First-principles data

[r2SCAN + SOC] Tm2CdGe2 [P4/mbm], holes (remark: The undoped crystal's own electrons and holes change the coefficient by 10 μV/K or more up to 10²¹ per cm³ at 300 K, up to 10²¹ at 600 K and up to 10²¹ at 900 K, and the second set's often at heavier doping and lower temperature too. Those values, of which some even have their sign reversed, hang on the overlap, and on giving electrons and holes the same relaxation time. r2SCAN can close a real gap. In the DFT code and without spin-orbit coupling, HSE06 gives these bands no gap): Seebeck coefficient at 300 K (doping 1e+18 per cm³) = 0 μV/K, Seebeck coefficient at 300 K (doping 1e+19 per cm³) = 0 μV/K, Seebeck coefficient at 300 K (doping 1e+20 per cm³) = -1 μV/K, Seebeck coefficient at 300 K (doping 1e+21 per cm³) = 1 μV/K
[HSE06 + SOC] Sn2S3 [#11], mobile electrons: Seebeck coefficient at 300 K (doping 1e+18 per cm³) = -493 μV/K, Seebeck coefficient at 300 K (doping 1e+19 per cm³) = -300 μV/K, Seebeck coefficient at 300 K (doping 1e+20 per cm³) = -135 μV/K, Seebeck coefficient at 300 K (doping 1e+21 per cm³) = -50 μV/K
[r2SCAN + SOC] MgCuAs [#129], mobile electrons (remark: The undoped crystal's own electrons and holes change the coefficient by 10 μV/K or more up to 10¹⁹ per cm³ at 300 K, up to 10²⁰ at 600 K and up to 10²⁰ at 900 K, and the second set's often at heavier doping and lower temperature too. Those values, of which some even have their sign reversed, hang on the gap, and on giving electrons and holes the same relaxation time. r2SCAN usually makes a gap too narrow. HSE06 gives these bands a gap of 0.16 eV): Seebeck coefficient at 300 K (doping 1e+18 per cm³) = 40 μV/K, Seebeck coefficient at 300 K (doping 1e+20 per cm³) = -110 μV/K, Seebeck coefficient at 300 K (doping 1e+21 per cm³) = -36 μV/K
[r2SCAN + SOC] Ba3P3N7 [#13], p-type conduction: Seebeck coefficient at 300 K (doping 1e+18 per cm³) = 655 μV/K, Seebeck coefficient at 300 K (doping 1e+19 per cm³) = 457 μV/K, Seebeck coefficient at 300 K (doping 1e+20 per cm³) = 261 μV/K, Seebeck coefficient at 300 K (doping 1e+21 per cm³) = 81 μV/K
[HSE06 + SOC] AgCuS [#63], mobile electrons: Seebeck coefficient at 300 K (doping 1e+18 per cm³) = -458 μV/K, Seebeck coefficient at 300 K (doping 1e+19 per cm³) = -263 μV/K, Seebeck coefficient at 300 K (doping 1e+20 per cm³) = -114 μV/K, Seebeck coefficient at 300 K (doping 1e+21 per cm³) = -54 μV/K
[r2SCAN + SOC] tetragonal BaC2 [I4/mmm], holes: Seebeck coefficient at 300 K (doping 1e+18 per cm³) = 826 μV/K, Seebeck coefficient at 300 K (doping 1e+19 per cm³) = 628 μV/K, Seebeck coefficient at 300 K (doping 1e+20 per cm³) = 429 μV/K, Seebeck coefficient at 300 K (doping 1e+21 per cm³) = 227 μV/K
[HSE06 + SOC] KZn2(BO3)Cl2 [#155], p-type conduction: Seebeck coefficient at 300 K (doping 1e+18 per cm³) = 675 μV/K, Seebeck coefficient at 300 K (doping 1e+19 per cm³) = 476 μV/K, Seebeck coefficient at 300 K (doping 1e+20 per cm³) = 278 μV/K, Seebeck coefficient at 300 K (doping 1e+21 per cm³) = 93 μV/K
[HSE06 + SOC] Sr2ScInS5 [Cmc21], electrons: Seebeck coefficient at 300 K (doping 1e+18 per cm³) = -448 μV/K, Seebeck coefficient at 300 K (doping 1e+19 per cm³) = -255 μV/K, Seebeck coefficient at 300 K (doping 1e+20 per cm³) = -101 μV/K
[HSE06 + SOC] SnGe3O8 [#71], p-type conduction: Seebeck coefficient at 300 K (doping 1e+18 per cm³) = 534 μV/K, Seebeck coefficient at 300 K (doping 1e+19 per cm³) = 338 μV/K, Seebeck coefficient at 300 K (doping 1e+20 per cm³) = 156 μV/K, Seebeck coefficient at 300 K (doping 1e+21 per cm³) = 47 μV/K
[r2SCAN + SOC] Ag2HgSnSe4 [Pmn21], electrons (remark: The undoped crystal's own electrons and holes change the coefficient by 10 μV/K or more up to 10¹⁸ per cm³ at 300 K, up to 10¹⁹ at 600 K and up to 10¹⁹ at 900 K, and the second set's often at heavier doping and lower temperature too. Those values hang on the gap, and on giving electrons and holes the same relaxation time. r2SCAN usually makes a gap too narrow. HSE06 gives these bands a gap of 0.41 eV): Seebeck coefficient at 300 K (doping 1e+18 per cm³) = -67 μV/K, Seebeck coefficient at 300 K (doping 1e+19 per cm³) = -49 μV/K
[r2SCAN + SOC] GeAs2Te4 [R-3m], holes (remark: The undoped crystal's own electrons and holes change the coefficient by 10 μV/K or more up to 10¹⁸ per cm³ at 300 K, up to 10¹⁹ at 600 K and up to 10²⁰ at 900 K, and the second set's often at heavier doping and lower temperature too. Those values, of which some even have their sign reversed, hang on the gap, and on giving electrons and holes the same relaxation time. r2SCAN usually makes a gap too narrow. HSE06 gives these bands a gap of 0.31 eV): Seebeck coefficient at 300 K (doping 1e+19 per cm³) = 213 μV/K, Seebeck coefficient at 300 K (doping 1e+20 per cm³) = 108 μV/K, Seebeck coefficient at 300 K (doping 1e+21 per cm³) = 41 μV/K
[HSE06 + SOC] Cu2MgSnTe4 [#121], mobile electrons: Seebeck coefficient at 300 K (doping 1e+18 per cm³) = -405 μV/K, Seebeck coefficient at 300 K (doping 1e+19 per cm³) = -215 μV/K, Seebeck coefficient at 300 K (doping 1e+20 per cm³) = -74 μV/K, Seebeck coefficient at 300 K (doping 1e+21 per cm³) = -30 μV/K